Computed values

Within rev-vdW-DF2, Y3C [P-3m1] is found to have a volume of 24.9 Å^3/atom.

Y4Pd5Pt [C2/m] was studied in DFT (r2SCAN), where its volume equals 20.4 Å^3/atom.

Within MS1, RbLaTl₂I₆ [R3, rhombohedral] is found to have a volume of 52.3 Å^3/atom.

Within DFT (r2SCAN), Ho₂ReC₂ [Pnma, orthorhombic] is found to have a volume of 16.2 Å^3/atom.